{"formula": "BiAlSeCl4", "sg": "I-4", "xc": "r2SCAN+rVV10", "conventional cell volume [Å³]": 1587, "number of atoms in the cell": 56}
{"formula": "trigonal Fe2Ni3Ga", "sg": "P-3m1", "xc": "r2SCAN", "conventional cell volume (Z = 2) [Å³]": 139.3}
{"formula": "triclinic WO3", "sg": "P-1", "xc": "r2SCAN", "conventional cell volume (Z = 8) [Å³]": 428.2}
{"formula": "Au", "sg": "Fm-3m", "xc": "EAM (force field)", "conventional cell volume (4 atoms) [Å³]": 67.92, "volume per atom [Å³]": 16.98}
{"formula": "orthorhombic K2OsO2Br3Cl", "sg": "Fmm2", "xc": "r2SCAN", "conventional cell volume [Å³]": 952.9, "number of formula units Z": 4, "volume per atom [Å³]": 26.47}
{"formula": "hexagonal TiSiC2", "sg": "P6_3mc", "xc": "PBEsol", "conventional cell volume (8 atoms) [Å³]": 92.45, "volume per atom [Å³]": 11.56}
{"formula": "tetragonal SmMg2H7", "sg": "P4_12_12", "xc": "r2SCAN", "conventional cell volume [Å³]": 359.2, "number of atoms in the cell": 40, "volume per atom [Å³]": 8.980}
{"formula": "hexagonal TaCu", "sg": "P-6m2", "xc": "HSE12s+SOC", "conventional cell volume (Z = 1) [Å³]": 31.19, "volume per atom [Å³]": 15.59}
{"formula": "monoclinic C7H3F2Sb", "sg": "P2_1/m", "xc": "rVV10", "conventional cell volume [Å³]": 335.2, "number of formula units Z": 2}
{"formula": "tetragonal MgTaRu2", "sg": "P4/mmm", "xc": "PBEsol", "conventional cell volume [Å³]": 60.47, "number of formula units Z": 1}
{"formula": "AlB3O6", "sg": "P-31m", "xc": "r2SCAN+rVV10", "conventional cell volume [Å³]": 150.0, "number of formula units Z": 2}
{"formula": "triclinic CsZnBrCl3", "sg": "P1", "xc": "r2SCAN", "conventional cell volume (Z = 2) [Å³]": 429.5}
{"formula": "monoclinic Sr2RhSe3F", "sg": "P2_1/m", "xc": "r2SCAN", "conventional cell volume (Z = 4) [Å³]": 694.4}
{"formula": "monoclinic Sc6N3S2O", "sg": "C2/m", "xc": "r2SCAN+rVV10", "conventional cell volume [Å³]": 317.7, "number of formula units Z": 2}
{"formula": "triclinic YSbAs", "sg": "P-1", "xc": "r2SCAN", "conventional cell volume (Z = 2) [Å³]": 152.9, "volume per atom [Å³]": 25.48}
{"formula": "rhombohedral CaTiO3 (calcium titanate)", "sg": "R-3", "xc": "PET-OMAD-S (machine-learned potential)", "conventional cell volume (hexagonal axes, Z = 6) [Å³]": 357.4}
{"formula": "monoclinic KNa2TlBr2Cl2", "sg": "P2/m", "xc": "HSE03", "conventional cell volume [Å³]": 240.1, "number of atoms in the cell": 8}
{"formula": "monoclinic Hf4NiGe4", "sg": "C2/m", "xc": "r2SCAN", "conventional cell volume [Å³]": 307.6, "number of formula units Z": 2}
{"formula": "orthorhombic CuTaNbSb3", "sg": "I2_12_12_1", "xc": "r2SCAN", "conventional cell volume [Å³]": 474.5, "number of atoms in the cell": 24, "volume per atom [Å³]": 19.77}
{"formula": "orthorhombic ZrTi2VSi4", "sg": "Pmmm", "xc": "PET-OMat-S (machine-learned potential)", "conventional cell volume (8 atoms) [Å³]": 120.9, "volume per atom [Å³]": 15.11}
{"formula": "orthorhombic Mo2WPt6Cu3", "sg": "Cmmm", "xc": "EAM (force field)", "conventional cell volume [Å³]": 347.4, "number of formula units Z": 2}
{"formula": "orthorhombic POBr3 (phosphorus oxybromide)", "sg": "Aem2", "xc": "rev-vdW-DF2", "conventional cell volume (Z = 4) [Å³]": 592.0}
{"formula": "TiNbRu2", "sg": "P4/mmm", "xc": "PET-OMat-S (machine-learned potential)", "conventional cell volume (Z = 1) [Å³]": 61.26, "volume per atom [Å³]": 15.32}
{"formula": "Cs2SnI6", "sg": "Fm-3m", "xc": "PET-OMat-S (machine-learned potential)", "conventional cell volume [Å³]": 1753, "number of formula units Z": 4}